Calculations on the magnesium mercury zinc oxide Mg₂₄HgZn₇O₃₂ (space group P4/mmm, #123) with the study of doping limits (r2SCAN, against HSE06's band edges) yield a CBM energy minus n-type Fermi-level pinning energy of 2.52 eV.
With the study of doping limits (r2SCAN+rVV10, against HSE06's band edges), we obtain for the magnesium cadmium tin arsenide MgCdSn₂As₄ (space group I4̄, #82) a CBM energy minus n-type Fermi-level pinning energy of -0.45 eV and a Fermi-level limit for hole doping, measured upward from the top of the valence band of 0.24 eV.
Calculations on Cu₂BeGeS₄ (space group I4̄2m, #121) with the study of doping limits (r2SCAN, against HSE06's band edges) yield a CBM energy minus n-type Fermi-level pinning energy of 0.838 eV and a Fermi-level limit for hole doping, measured upward from the top of the valence band of 0.06 eV.
Calculations on BaGe2P2 (space group P42mc) with the study of doping limits (r2SCAN, against HSE06's band edges) yield a CBM energy minus n-type Fermi-level pinning energy of -0.05 eV and a Fermi-level limit for hole doping, measured upward from the top of the valence band of -0.08 eV.